Computed values

At the r2SCAN level, AgTi2 (Cmcm) shows an energy above hull of 63 meV/atom, a cohesive energy of 4.06 eV/atom, a states at Fermi level of 0.83 per eV per atom, an unenhanced Sommerfeld coefficient of 5.88 mJ/(mol K²) and a density of 6.56 g/cm³.